Calculated properties

[r²SCAN+rVV10] La₃N₂ (space group C2/m): atomic volume = 22.3 A^3/atom
[PBEsol] RaSb2O6 (space group P-31m), +1.5% biaxial strain in the (0001) plane: atomic volume = 16.6 A^3/atom